First-principles data

According to r2SCAN+rVV10, rhombohedral ammonium beryllium borate fluoride (11-20) (space group R3, no. 146) (remark: from the mean of two faces 0.5 eV apart; a learned potential puts a cut that couldn't be used 0.46 J/m² lower) has a surface electron affinity χ from a semilocal functional of 1.97 eV and a depth of the valence band maximum below the vacuum level in semilocal DFT of 8.64 eV.